DFT results

formula; symmetry; case; theory; remark; result
NaTl₂US₄ (sodium thallium uranium sulfide); P2/m, #10; -; r2SCAN+rVV10 shifted to the HSE06 gap; -; "refractive index at 589 nm (at 32° from a) 2.71; refractive index at 589 nm (along b) 2.91; refractive index at 589 nm (at 15° from c) 3.24"
double perovskite Sr₂InTaO₆; -; neutral Va_Sr, Sr-rich chemical potentials; DFT-r2SCAN; -; "unrelaxed formation energy 10.89 eV; change of net moment 2 μB"
silicon diselenide; P4̄m2, #115; two-dimensional structure, 1-layer; HSE06+D3; -; "mean distance to the nearest neighbour 2.294 Å; height between the outermost atoms 2.905 Å; lattice constant a 3.551 Å"
C₁₆H₈O₉Sn₃; P1̄, #2; -; r2SCAN+rVV10; -; "energy above hull 220 meV/atom; cohesive energy 5.50 eV/atom; density 2.83 g/cm³; formation energy with spin-orbit coupling -0.551 eV/atom"
monocalcium aluminate; P6₃22, #182; -; DFT-HSE06; -; theoretical band gap 4.8 eV
Mg2Al2S5; P-3m1; -; r2SCAN+rVV10; -; "electron density of states mass 1.4 m_e; effective density of conduction states at 300 K 4.3e+19 per cm³; distance to the next conduction band 0.02 eV; hole mass 2.0 m_e; hole density of states mass 4.2 m_e; effective density of valence states at 300 K 2.2e+20 per cm³"
TiVO4; Pmc21; (010) surface, 8.7 Å film; DFT-r2SCAN; -; net magnetic moment 0.2 μB/atom
La₃ZnAlS₇ (lanthanum zinc aluminum sulfide); P6₃, #173; holes; r2SCAN with spin–orbit coupling; -; "Seebeck coefficient at 300 K (doping 1e+18 per cm³) 550 μV/K; Seebeck coefficient at 300 K (doping 1e+19 per cm³) 355 μV/K; Seebeck coefficient at 300 K (doping 1e+20 per cm³) 179 μV/K; Seebeck coefficient at 300 K (doping 1e+21 per cm³) 64 μV/K"
Na₂Ni₅O₁₀ (sodium nickel oxide); P1̄, #2; -; r2SCAN+U; -; distance to the next valence band of its spin 0.11 eV
silver(II) sulfate; Pnma, #62; -; DFT-HSE06; -; theoretical band gap 1.8 eV
BaMg4Cu; Pmma; -; DFT-r2SCAN; -; "width of hyperbolic range 0.00 eV; mean interband ε2 from 800 to 2500 nm 38"
Pd₃SnO₈ (palladium tin oxide); P2₁/c, #14; -; DFT-r2SCAN; -; theoretical least direct gap 0.66 eV
La₂N (lanthanum nitride); P3̄m1, #164; -; r2SCAN+rVV10; -; net magnetic moment 0.0 μB/atom
CaPd₂Ga intermetallic; R3̄m, #166; -; DFT-r2SCAN; -; "reflectance (450 nm) 52 %; reflectance (550 nm) 48 %; reflectance (633 nm) 50 %; reflectance (650 nm) 54 %"
CoRhSb₆ (cobalt rhodium antimonide); C2/m, #12; -; DFT-r2SCAN; -; "mean Bader charge (Co) -0.22 e; mean Bader charge (Rh) -0.62 e; mean Bader charge (Sb) 0.14 e"
Fe₂PtAu intermetallic; P4/mmm, #123; -; DFT-r2SCAN; -; "resistivity times mean free path along worst axis 13.5 ×10⁻¹⁶ Ω m²; spin polarisation of current 49 %"
Bi₆WO₁₂ (bismuth tungsten oxide); R3̄, #148; holes; HSE06 with spin–orbit coupling; -; highest power factor over relaxation time (with a coefficient of at least 100 microvolt per K, 300 K) 8.3 ×10¹⁰ W/(m K² s)
C₁₄H₁₈N₂O₄; P1̄, #2; -; r2SCAN+rVV10; -; "mean Bader charge (C) 0.34 e; mean Bader charge (H) 0.14 e; mean Bader charge (O) -1.27 e; mean Bader charge (N) -1.10 e"
Sc2RhZn3; R-3m; -; DFT-r2SCAN; -; "field gradient Vzz (Zn) -4.18 ×10²¹ V/m²; field gradient's asymmetry (Zn) 0.34; quadrupole coupling size (Zn) 12.3 MHz; highest NQR line (Zn) 3.62 MHz"
beta-beryllium nitride; -; (0001)-plane biaxial strain: +3%, cell clamped out of plane; optB88-vdW; -; mean electron effective mass 0.36 m_e
CaRhGa₂ intermetallic; Pnma, #62; -; DFT-r2SCAN; -; states at the Fermi level 0.31 per eV per atom
HfSiO4; I41/amd; interstitial O, in the growth that favours it most; r2SCAN with HSE06 band edges; further charges may be stable; formation energy with Fermi level in mid gap 2.86 eV
Au3Ga2Bi; Pmmn; -; DFT-r2SCAN; -; "reflectance (450 nm) 69 %; reflectance (550 nm) 70 %; reflectance (633 nm) 69 %; reflectance (650 nm) 70 %"
Fr2SnCl4; I4/mmm; 119Sn Mössbauer spectrum; r2SCAN+rVV10; -; "isomer shift against CaSnO3 or SnO2 (Sn) 4.25 mm/s; quadrupole splitting (Sn) -0.01 mm/s; field gradient Vzz (Sn) 0.124 ×10²¹ V/m²; field gradient's asymmetry (Sn) 0.00"
BaCaZnP₂ (barium calcium zinc phosphide); Cmc2₁, #36; Pr_Ca, in the growth regime where the defect forms most readily; r2SCAN+rVV10 with HSE06 band edges; -; formation energy with Fermi level in mid gap 0.19 eV
CaPd2PtB; P4/mmm; -; DFT-r2SCAN; -; "field gradient Vzz (Ca) 1.74 ×10²¹ V/m²; field gradient's asymmetry (Ca) 0.00; quadrupole coupling size (Ca) 1.72 MHz; highest NQR line (Ca) 0.368 MHz; field gradient Vzz (Pd) -5.93 ×10²¹ V/m²; field gradient's asymmetry (Pd) 0.72"
Ba₂ZnFeO₆ (barium zinc iron oxide); Fm3̄m, #225; -; r2SCAN+U; -; "site moments (Fe) 2.72 μB; site moments (O) 0.16 μB"
ReGa₃ intermetallic; P4₂/mnm, #136; (100) facet, 16.2 Å slab; BEEF-vdW; -; density of states within about 0.2 eV of the Fermi level 0.494 states/eV per atom
KEu(SeO₄)₂; P1̄, #2; -; DFT-r2SCAN; -; theoretical band gap 0.5 eV
TlInCl4Br2; P1; -; r2SCAN+D3(BJ); -; formation energy -1.1 eV/atom
CsAgH₂I₄; I422, #97; -; DFT-r2SCAN; -; formation energy -0.5 eV/atom
Sr₄BiTe₂Br; I4/mmm, #139; -; r2SCAN+D3(BJ)-ATM; -; hole mass (harmonic mean over directions) 0.441 m_e